First-principles data

Task: estimate the r²SCAN result for rhombohedral potassium scandium neptunium oxide (K2ScNp3O12) in R-3m.
Answer: DOS spin polarization at EF 100 %